Formula	Space group	Theory	Result
SiCl4	I-43m	SevenNet-l3i5+D3(BJ) (machine-learned potential)	volume of the conventional unit cell (Z = 2) 333.6 Å³
Sr3Fe2O5(OH)2	Cmmm	r2SCAN+rVV10	volume of the conventional unit cell (28 atoms) 347.8 Å³